Computed values

Task: estimate the r2SCAN+rVV10 result for monoclinic Cs3I6KNa2 [C2/m].
Answer: formation energy -1.62 eV/atom

Q: What does r2SCAN+U give for K2MnV2O7 [P-421m]?
A: The formation energy is -2.39 eV/atom.

Task: estimate the r²SCAN result for tetragonal CrN4Na2P [I-4].
Answer: formation energy -0.61 eV/atom

Task: estimate the r²SCAN result for trigonal As3Ga6NP2 [P3m1].
Answer: formation energy -0.34 eV/atom

Task: estimate the r2SCAN-L result for tetragonal Cd4Se5Zn [I-4].
Answer: formation energy -0.72 eV/atom

Q: What does r2SCAN+rVV10 give for CuAlTeS [Cc]?
A: The formation energy is -0.64 eV/atom.

Q: What does r²SCAN give for Li3PaU3S8 [R-3m]?
A: The formation energy is -1.75 eV/atom.

Q: What does r²SCAN give for BaPd2InGa [P4/nmm]?
A: The formation energy is -0.67 eV/atom.